When ZnPt2Pd9 [P4/mmm] is calculated with DFT-r2SCAN, the avg. Bader charge (Pd) is -0.01 e, the avg. Bader charge (Pt) is -0.23 e and the avg. Bader charge (Zn) is 0.58 e. When V9S8 [P1] is calculated with DFT-r2SCAN, the avg. Bader charge (V) is 1.05 e and the avg. Bader charge (S) is -1.18 e. We ran DFT-r2SCAN on CaCuAu4 [C2/m] and found that its avg. Bader charge (Ca) is 1.46 e, its avg. Bader charge (Cu) is 0.29 e and its avg. Bader charge (Au) is -0.44 e. We ran DFT-r2SCAN on La8RhGa2 [C2/m] and found that its avg. Bader charge (La) is 0.71 e, its avg. Bader charge (Rh) is -2.13 e and its avg. Bader charge (Ga) is -1.76 e. We ran DFT-r2SCAN on Rh2NiCr [I4/mmm] and found that its avg. Bader charge (Cr) is 0.97 e, its avg. Bader charge (Ni) is 0.04 e and its avg. Bader charge (Rh) is -0.50 e. When AlScMgS4 [Imma] is calculated with DFT-r2SCAN, the avg. Bader charge (Mg) is 1.71 e, the avg. Bader charge (Sc) is 1.90 e, the avg. Bader charge (Al) is 2.35 e and the avg. Bader charge (S) is -1.49 e. When Sn3Ag4MgBa2 [P-4m2] is calculated with DFT-r2SCAN, the avg. Bader charge (Ba) is 1.27 e, the avg. Bader charge (Mg) is 1.37 e, the avg. Bader charge (Ag) is -0.74 e and the avg. Bader charge (Sn) is -0.31 e. When NiCo2Y [R-3m] is calculated with DFT-r2SCAN, the avg. Bader charge (Y) is 1.55 e, the avg. Bader charge (Co) is -0.47 e and the avg. Bader charge (Ni) is -0.61 e. We ran DFT-r2SCAN on Zn2Ti2Sc [C2/m] and found that its avg. Bader charge (Sc) is 1.34 e, its avg. Bader charge (Ti) is 0.51 e and its avg. Bader charge (Zn) is -1.18 e. We ran DFT-r2SCAN on AlHf6N [R-3] and found that its avg. Bader charge (Hf) is 0.50 e, its avg. Bader charge (Al) is -0.91 e and its avg. Bader charge (N) is -2.07 e. When GaAg3Y [Pmmn] is calculated with DFT-r2SCAN, the avg. Bader charge (Y) is 1.73 e, the avg. Bader charge (Ag) is -0.53 e and the avg. Bader charge (Ga) is -0.12 e. When VO(PO4) (vanadium oxyphosphate) [P4/n] is calculated with r²SCAN+rVV10, the avg. Bader charge (V) is 2.38 e, the avg. Bader charge (P) is 3.92 e and the avg. Bader charge (O) is -1.26 e.